DFT-PBEsol predicts that PdMgLa (space group P-62m) has a cell volume V of 208.2 Å³, a number of atoms in the cell of 9 and a volume per atom of 23.13 Å³.

DFT (LDA) gives ScGeSbSe4 (space group R3m) a cell volume (hexagonal axes, 21 atoms) of 488.8 Å³ and a volume per atom of 23.28 Å³.